First-principles data

Q: What does DFT-PBE give for nine-layer rhombohedral barium ruthenium trioxide?
A: The magnetic moment is 0.02 μB/formula unit.

Q: What does LAK give for SrCaMn2Bi4 in P4mm (remark: not the ground state)?
A: The magnetic moment is 8.98 μB per formula unit.

Q: What does DFT-r2SCAN give for Mg2FeCo3 in R-3m?
A: The total spin moment per formula unit is 7.3 μB.

Q: What does r2SCAN+D4 give for bismuth antimonide (BiSb) in R3m?
A: The total spin moment is 0.00 μB/formula unit.